DFT results

Formula  Symmetry  System  Functional  Remark  Result
GaZnPa  P6$_3$/mmc  -  Meep, on r2SCAN  -  wire-grid polarisation extinction ratio for 365 nm light 25.8 dB; pass-axis transmittance of the wire grid at 365 nm 65 %
BiCuSCl2  Cmcm  -  DFT (r2SCAN)  -  formation energy from the elements -0.73 eV atom⁻¹
HoNi2Si3  I4/mmm  -  DFT (r2SCAN)  4f levels left out  calculated band gap E$_g$ 0.00 eV
CrO  P42/mmc  -  DFT (PBEsol)  not the ground state  calculated band gap E$_g$ 0.00 eV
TaSc$_2$Ba$_3$O$_9$  P-3m1  -  DFT (r2SCAN)  -  calculated band gap E$_g$ 0.00 eV
MgPbSi2Sb4  I-4  on the lattice of MgCdSi2Sb4  TASK  -  density of states N(E) averaged over approximately E$_F$ ± 0.2 eV 0.106 states/eV per atom
chalcopyrite BeSiAs$_2$  -  Al substitutional on Be, defect formation energy minimized over growth conditions  r2SCAN with HSE06 band edges  -  formation energy (E$_F$ = E$_g$/2) 0.56 eV
BiTm$_2$Tl$_3$Te$_6$  C2/m  -  r2SCAN+rVV10 shifted to the HSE06 gap  -  static index of refraction (electronic only) 3.43; optical permittivity ε$_{opt}$ 11.8; refractive index at 589 nm 4.56; zero-frequency electronic birefringence Δn(0) 0.098; double refraction for 589 nm light 0.509; energy at which direct absorption first reaches 1 per micrometre 1.67 eV
Sn$_4$As$_3$Se  Cmmm  -  r2SCAN+rVV10  -  average imaginary part of the interband relative permittivity (800–2500 nm) 30
Ta$_6$Rb$_8$O$_{19}$  I4/m  temperature: 300  Boltzmann equation in r2SCAN  -  r2SCAN direction-averaged lattice thermal conductivity κ$_L$ at 300 K 0.59 W/(m·K); 300 K lattice thermal conductivity (LTC) in the lowest-κ direction from r2SCAN Boltzmann transport calculations 0.57 W/(m·K); highest-to-lowest directional ratio of lattice thermal conductivity κ$_l$ at 300 K obtained by solving the BTE with r2SCAN force constants 1.08; mean relative spectral width of the phonon modes at 300 K from Boltzmann transport theory at the r²SCAN level 3.60 %; fraction of the phonon thermal conductivity carried by interband tunneling at 300 K (r2SCAN BTE) 30.00 %
Ta6C5  C2/m  -  DFT (PBEsol)  -  density of states N(E) averaged over approximately E$_F$ ± 0.4 eV 0.315 states/eV per atom
3R-copper(I) gallium oxide  -  2.5 GPa  PBEsol+U  -  average electronic part of the relative permittivity 5.194; n$_∞$ (orientational average) 2.279; Δn (n$_e$ − n$_o$) -0.162
I41/a SrZnF4(001) on P42/nmc ZrO2(100)  -  -  r2SCAN+rVV10  -  work per unit area to separate the interface into two free surfaces 1.49 J m-2; closest atomic contact across the interface 2.18 Å; interface dipole Δ -0.206 eV
TmMn6Sn6  P6/mmm  -  DFT (r2SCAN)  -  formation energy from the elements -0.18 eV atom⁻¹
FeMoNbTa  F-43m  -  DFT (r2SCAN)  -  density of states at the Fermi level with spin-orbit coupling 0.48 per eV per atom
M'-gadolinium orthotantalate  -  temperature: 600 K  DFT (r2SCAN)  -  percentage ratio of third-order to harmonic forces under classical thermal sampling 20; percent of heat-carrying phonon scattering due to four-phonon processes 8; percentage of lattice thermal conductivity from wave-like tunnelling 13
InNaK$_2$P$_2$  Ibam  free holes  HSE06 + SOC  -  maximum power factor divided by relaxation time at 300 K 9.3 ×10¹⁰ W/(m K² s); maximum power factor divided by relaxation time at 600 K 21 ×10¹⁰ W/(m K² s); maximum power factor divided by relaxation time at 900 K 27 ×10¹⁰ W/(m K² s)
CoFeP$_4$  P2/m  -  PBEsol+DMFT  -  largest screened d-shell local moment in the paramagnetic phase 0.282 Bohr magnetons; maximum short-time (τ = 0) d-shell moment 1.573 Bohr magnetons
silicon dioxide  -  Cu hopping between interstitial positions, α-quartz, charge state +1  hybrid DFT (HSE06)  this method missed its lab check  ΔE$_m$ ([0 0 1] direction) 0.02 eV
fcc platinum(100) grown on monoclinic Ta$_2$Te$_3$(20-1)  -  -  r2SCAN+rVV10  -  work per unit area to separate the interface into two free surfaces 1.62 J m-2; closest atomic contact across the interface 2.52 Å; work function difference (film minus the substrate) 0.995 eV
Si$_5$C  I-4m2  under biaxial strain of +1.5% in the (001) plane  hybrid DFT (HSE06)  doubtful  calculated minimum direct band gap 0.225 eV
A-type lanthanum(III) oxide  -  Al–vacancy defect pair ($\mathrm{Al_{La}}$–$\mathrm{V_{O}}$)  hybrid DFT (HSE06)  -  (2-/-) thermodynamic transition level above the valence band edge 4.93 eV; (2-/-) thermodynamic transition level below the conduction band edge 0.38 eV
GaAl3PAs3  Amm2  -1.5% biaxial strain in the (001) plane  DFT (PBEsol)  -  lowest zone-center optical phonon frequency (negative if imaginary) 66.76 cm-1; average lattice thermal conductivity at 300 K 36.25 W/(m·K); directionally averaged lattice thermal conductivity at 300 K without isotope scattering 36.70 W/(m·K)
Sr$_3$GeSe$_4$  Pmm2  -  r2SCAN+rVV10 shifted to the HSE06 gap  -  refractive index n along [100] at λ = 589 nm 3.02; refractive index n$_b$ at 589 nm 2.78; refractive index n$_c$ at 589 nm 2.53